Calculated properties

compound, space group, theory, result
La₃SO₃, R3̄, PBEsol, volume 20.4 Å^3/atom
CoTeBr, R3m, r²SCAN+rVV10, nearest-neighbour Co–Te distance 2.50 Å; nearest-neighbour Co–Br distance 2.51 Å
CdSn₂O₂BrCl, Cm, r²SCAN+rVV10, electron effective mass 0.51 m_e
tungsten bronze-type K₂CeTa₅O₁₅, -, r²SCAN+U, Ce spin moment magnitude (with SOC) 0.94 μB; net spin magnetic moment including spin–orbit interaction 0.99 μB per formula unit
Lu₂GeO₅, C2/c, r2SCAN, average on-site harmonic force constant for lutetium 243 N/m; average on-site harmonic force constant for germanium 618 N/m; average on-site harmonic force constant for oxygen 238 N/m
PtAl, C2/m, r2SCAN, e-ph coupling constant 0.251; average distance an electron travels between collisions at 300 K 20.85 nm
K₄La₃BiO₈, R3̄m, r2SCAN, Vzz(La) 18.3 ×10²¹ V/m²; EFG asymmetry parameter η at the La site 0.06; magnitude of CQ(La) 91.0 MHz; position of the highest-frequency peak in the lanthanum NQR spectrum 19.5 MHz; Vzz(Bi) 1.08 ×10²¹ V/m²; EFG asymmetry parameter η at the Bi site 0.00
CsCu(SO₄)₂, C2/m, r2SCAN, energy above hull (E_hull) 15 meV per atom; cohesive energy (E_coh) 4.19 eV atom⁻¹; crystallographic density Dx 3.63 g/cm^3